Calculations on TiWCu$_2$Ge$_4$ (space group #99) with DFT-r2SCAN yield a conventional cell volume (Z = 1) of 116.9 Å³.
With HSEsol, we obtain for rock-salt magnesium telluride a conventional cell volume of 204.5 Å³ and a number of formula units Z of 4.
Calculations on InTiAl$_2$Sb$_4$ (space group #82) with DFT-HSE06 yield a conventional cell volume of 504.2 Å³, a number of formula units Z of 2 and a volume per atom of 31.51 Å³.
With DFT-PBE, we obtain for Hg$_3$S$_2$Se (space group #156) a conventional cell volume of 337.5 Å³ and a number of atoms in the cell of 12.